Computed values

CH5NaO6P2 (space group P21/c) was studied in r²SCAN+rVV10, where its cell volume (60 atoms) equals 601.2 Å³.
Within EAM (force field), TiMo (space group Pm3̄m, no. 221) is found to have a cell volume V (2 atoms) of 32.75 Å³.
Within PET-OMat-S (machine-learned potential), NiFe (space group C2, no. 5) is found to have a cell volume V of 134.9 Å³ and a number of formula units Z of 6.
Within r2SCAN meta-GGA, Na2AgPS4 (space group P21) is found to have a volume of the unit cell of 348.8 Å³ and a number of atoms in the cell of 16.
HfTiH₄ (space group R3̄m, no. 166) was studied in DFT (PBE), where its unit cell volume (hexagonal axes) equals 145.3 Å³, its number of formula units Z equals 3 and its volume per atom equals 8.072 Å³.
Ca₃Ag₃In (space group C2/m, no. 12) was studied in r2SCAN meta-GGA, where its unit cell volume equals 741.7 Å³ and its number of atoms in the cell equals 28.
Within DFT (PBEsol), Y3FeSb (space group Pm-3m) is found to have a volume of the conventional unit cell (5 atoms) of 126.0 Å³.
TaAs (space group P6̄2m, no. 189) was studied in MACE-MPA-0 (machine-learned potential), where its unit-cell volume (Z = 3) equals 120.0 Å³.
Cs₂CuF₆ (space group Fm3̄m, no. 225) was studied in DFT (PBEsol), where its cell volume equals 693.3 Å³ and its number of atoms in the cell equals 36.
Li₂BiSbTe₄ (space group Pmma, no. 51) was studied in DFT (PBE), where its unit cell volume (16 atoms) equals 474.1 Å³ and its volume per atom equals 29.63 Å³.
antiperovskite Sr3SnO (space group Pm-3m) was studied in DFT (PBEsol), where its unit cell volume (5 atoms) equals 132.7 Å³.
Zr₂Si₂SeS (space group P4mm, no. 99) was studied in PET-OMAD-S (machine-learned potential), where its volume of the unit cell equals 103.6 Å³ and its number of atoms in the cell equals 6.
Within vdW-DF2, As2S3 (space group Pnma) is found to have a unit-cell volume (Z = 4) of 506.7 Å³.
Within DFT-LDA, NaCa₂AgBr₆ (space group R3, no. 146) is found to have a unit cell volume (hexagonal axes) of 834.0 Å³ and a number of atoms in the cell of 30.
LiAlO₂ (space group P4₁2₁2, no. 92) was studied in DFT (PBE), where its unit cell volume equals 174.2 Å³ and its number of formula units Z equals 4.
Within r2SCAN meta-GGA, NaCuZrS₃ (space group Cmcm, no. 63) is found to have a volume of the unit cell of 469.7 Å³, a number of formula units Z of 4 and a volume per atom of 19.57 Å³.
Co₂FeNb₃Te₆ (space group P31m, no. 157) was studied in r²SCAN+rVV10, where its cell volume V (Z = 1) equals 287.2 Å³.
Within MS-B86bl, MoTaNbC₃ (space group P3̄m1, no. 164) is found to have a cell volume V (12 atoms) of 130.4 Å³.
Within r2SCAN meta-GGA, AlB2-type TaB₂ is found to have a cell volume V (3 atoms) of 27.43 Å³.
LaMg4Cu (space group P-62m) was studied in r2SCAN meta-GGA, where its volume of the conventional unit cell (Z = 3) equals 418.7 Å³.
Within HSE06 hybrid DFT, WN₂ (space group P6̄m2, no. 187) is found to have a volume of the conventional unit cell (3 atoms) of 28.13 Å³.
Pa3Ir (space group Cmcm) was studied in r2SCAN meta-GGA, where its conventional cell volume equals 372.8 Å³, its number of formula units Z equals 4 and its volume per atom equals 23.30 Å³.
In₂Ga₁₃RhO₂₄ (space group P1, no. 1) was studied in r²SCANh, where its conventional cell volume equals 435.6 Å³ and its number of formula units Z equals 1.
MgGa₂SiO₆ (space group R3, no. 146) was studied in MACE-MPA-0 (machine-learned potential), where its unit-cell volume (hexagonal axes) equals 283.7 Å³ and its number of atoms in the cell equals 30.